{"compound": "PbGa₄Ca₅", "space_group": "P4/mmm", "method": "r2SCAN", "electronic DOS in a window of about ±0.2 eV centered on the Fermi energy [states/eV per atom]": 0.388}
{"compound": "Al₂Pt", "system": "(311)-oriented slab, thickness ≈ 7 Å, Ni substituted for the outermost Al", "method": "SOGGA", "electronic DOS in a window of about ±0.2 eV centered on the Fermi energy [states/eV per atom]": 0.439}